First-principles data

beta-tungsten monoboride | PET-OMat-S (machine-learned potential) | unit-cell volume (8 atoms): 84.02 Å³
PtAg2Au (P4/mmm) | EAM (force field) | volume of the unit cell: 64.22 Å³ | number of formula units Z: 1
orthorhombic CuAg₂AsSe₄ (Aem2, No. 39) | PET-MAD-S 1.6 (machine-learned potential) | unit cell volume: 778.1 Å³ | number of formula units Z: 4
rhombohedral MgTiO₃ (magnesium titanate) (R32, No. 155) | PET-OMAD-S (machine-learned potential) | cell volume (hexagonal axes, Z = 6): 320.4 Å³
La2TaNb3Au4 (C222) | GGA-PBEsol | cell volume V (20 atoms): 424.5 Å³ | volume per atom: 21.23 Å³
monoclinic Cd₅HgO₆ (C2/m, No. 12) | r2SCANh | volume of the unit cell: 315.4 Å³ | number of formula units Z: 2
rhombohedral Pb₂Ba₂As₂O (R-3m, No. 166) | vdW-DF3-opt2 | cell volume V (hexagonal axes): 601.4 Å³ | number of formula units Z: 3 | volume per atom: 28.64 Å³
monoclinic MnLaSrSbO₆ (P2₁, No. 4) | r2SCAN+U | cell volume: 265.6 Å³ | number of formula units Z: 2
ScY3Ag2 (P4/mmm) | GGA-PBEsol | unit-cell volume (Z = 1): 147.0 Å³
NdSeF (P4/nmm) | r2SCAN+D4 | volume of the unit cell: 116.0 Å³ | number of atoms in the cell: 6 | volume per atom: 19.33 Å³
triclinic Al₄SeS₅ (P1, No. 1) | AM05 | volume of the unit cell: 225.8 Å³ | number of atoms in the cell: 10
trigonal Sn₆CuAu₂Ni₃ (P-3m1, No. 164) | r²SCAN | cell volume (Z = 1): 227.1 Å³
cubic TaNiF₆ (Fm-3m, No. 225) | GGA-PBEsol (remark: doubtful) | unit cell volume: 524.4 Å³ | number of formula units Z: 4
tetragonal AgYLa₂ (P4mm, No. 99) | r²SCAN | cell volume V: 125.0 Å³ | number of formula units Z: 1 | volume per atom: 31.25 Å³
defect chalcopyrite CdAl2Te4 (I-4) | RPBE+D3 | volume of the unit cell (Z = 2): 459.7 Å³
trigonal Ge₃Sn₄ (P-3m1, No. 164) | MACE-MPA-0 (machine-learned potential) | volume of the unit cell: 177.7 Å³ | number of atoms in the cell: 7 | volume per atom: 25.38 Å³
monoclinic Sr₄Te₂BrCl₃ (Cm, No. 8) | GGA-PBEsol | unit cell volume: 634.3 Å³ | number of atoms in the cell: 20
beta-indium monoselenide | rVV10 | cell volume (8 atoms): 247.1 Å³
MgTiF6 (C2/m) | GGA-PBEsol | volume of the unit cell (Z = 2): 228.3 Å³ | volume per atom: 14.27 Å³
CoPt2Ni (Pmmm) | GGA-PBEsol | unit cell volume: 51.48 Å³ | number of atoms in the cell: 4 | volume per atom: 12.87 Å³
rhombohedral Ga₇P₂N₄Sb (R3m, No. 160) | PET-OMAD-S (machine-learned potential) | cell volume (hexagonal axes, Z = 3): 659.6 Å³
rhombohedral Ca₄N₂BrF (R-3m, No. 166) | r²SCAN | volume of the unit cell (hexagonal axes): 426.0 Å³ | number of formula units Z: 3
cubic NiSb₂ (nickel diantimonide) (Fm-3m, No. 225) | HSEsol | unit cell volume (12 atoms): 247.4 Å³
tetragonal V₄N₃ (I4/mmm, No. 139) | GGA-PBEsol | volume of the conventional unit cell: 129.4 Å³ | number of atoms in the cell: 14 | volume per atom: 9.245 Å³
tetragonal PbTaY (P4/nmm, No. 129) | AM05 | unit cell volume: 142.0 Å³ | number of formula units Z: 2
tetragonal MnPtFe₆ (P4/mmm, No. 123) | GGA-PBEsol | volume of the unit cell (Z = 1): 93.13 Å³ | volume per atom: 11.64 Å³
IrIn6O12 (R-3) | N12 | volume of the unit cell (hexagonal axes): 691.9 Å³ | number of atoms in the cell: 57
orthorhombic Cu₃PAs (Pmm2, No. 25) | GGA-PBEsol | unit-cell volume: 78.82 Å³ | number of atoms in the cell: 5
In3GaSb4 (Pmm2) | r2SCAN+D4 | cell volume V (8 atoms): 265.1 Å³
Pd2PoO4 (I41/a) | r²SCAN | volume of the conventional unit cell (28 atoms): 341.6 Å³
monoclinic InBi₂SbS₆ (Cm, No. 8) | PBE+D3 | cell volume: 499.9 Å³ | number of atoms in the cell: 20
MoSi2-type AlAu₂ | PET-MAD-S 1.6 (machine-learned potential) | volume of the conventional unit cell: 98.28 Å³ | number of atoms in the cell: 6 | volume per atom: 16.38 Å³